Simulation summary

CsLuCdTe3 (cesium lutetium cadmium telluride) [Cmcm, orthorhombic], (021) facet, half a layer of Lu termination above Te, from the bulk band edges / r2SCAN+rVV10 / CBM depth below vacuum 2.28 eV
SrGa2Se4 (strontium gallium selenide) [Cccm, orthorhombic], electrons as charge carriers / r2SCAN + spin-orbit coupling / highest power factor normalised by the relaxation time at 300 K with a Seebeck coefficient of magnitude no less than 100 microvolts per K 2.5 ×10¹⁰ W/(m K² s) / highest power factor normalised by the relaxation time at 600 K with a Seebeck coefficient of magnitude no less than 100 microvolts per K 9.8 ×10¹⁰ W/(m K² s)
BiMnIn2S6 [P-1] / r2SCAN meta-GGA / electric field gradient (EFG) Vzz at bismuth nuclei 11.4 ×10²¹ V/m² / bismuth electric field gradient (EFG) asymmetry parameter 0.46 / magnitude of CQ(Bi) 117 MHz / highest NQR transition frequency for Bi 19.1 MHz / electric field gradient (EFG) Vzz at manganese nuclei -1.21 ×10²¹ V/m² / manganese electric field gradient (EFG) asymmetry parameter 0.43
Cu11V6O26 [P-1] / r2SCAN meta-GGA / r.m.s. amplitude of vibration of oxygen parallel to the a axis at 298 K 0.097 Å / root-mean-square displacement of oxygen atoms along b at 298 K 0.097 Å / u_rms of O along c at 298 K 0.083 Å